With r²SCAN, we obtain for Ge1 O16 Sn7 (Immm) a cell volume V of 563.0 Å³ and a number of formula units Z of 2.

With HSE06, we obtain for zincblende magnesium telluride a conventional cell volume (8 atoms) of 269.4 Å³.

Calculations on B2 TiRh (Pm-3m) with PBE yield a volume of the unit cell (2 atoms) of 30.02 Å³ and a volume per atom of 15.01 Å³.

Calculations on L12 Pd3Sn with PBEsol yield a volume of the unit cell (4 atoms) of 62.85 Å³.

With r²SCAN, we obtain for the palladium platinum arsenide Pd2PtAs (Cmcm) a cell volume V of 249.1 Å³, a number of atoms in the cell of 16 and a volume per atom of 15.57 Å³.

With SevenNet-0 (machine-learned potential), we obtain for tetragonal PbTiO3 (P4mm) (remark: doubtful: it relaxed to a cell whose proportions differ from the given one's by over 8%) a unit cell volume of 71.31 Å³ and a number of atoms in the cell of 5.

With r²SCAN, we obtain for intermetallic Zr2Bi (I4/mmm) a unit-cell volume (12 atoms) of 286.4 Å³.

With PBE, we obtain for Br1 Cd2 Sb1 (R-3m) a conventional cell volume (hexagonal axes, Z = 3) of 349.9 Å³.

With r²SCAN, we obtain for CrB-type NbB (Cmcm) a conventional cell volume of 91.36 Å³, a number of atoms in the cell of 8 and a volume per atom of 11.42 Å³.

With HSE06, we obtain for Ca2ZnSn2 (C2/m) a unit cell volume (20 atoms) of 536.0 Å³.

With r²SCAN, we obtain for Hg3 S3 Se1 Zn1 (P3m1) a unit cell volume (8 atoms) of 201.3 Å³.

With PBE, we obtain for intermetallic VMnCoGa (P-43m) a volume of the conventional unit cell (Z = 4) of 190.2 Å³.

With PBEsol, we obtain for intermetallic NbV3Ni8 (Immm) a volume of the unit cell (Z = 2) of 278.4 Å³.

With r²SCAN, we obtain for intermetallic Y3Ag2Ga3 (Cmcm) a volume of the conventional unit cell (Z = 4) of 695.0 Å³.

Calculations on Ge2 O6 Sc1 Ta1 (Fm-3m) with r²SCAN yield a volume of the unit cell (40 atoms) of 515.2 Å³.

With PBEsol, we obtain for rock-salt tantalum monocarbide a volume of the conventional unit cell of 87.49 Å³ and a number of atoms in the cell of 8.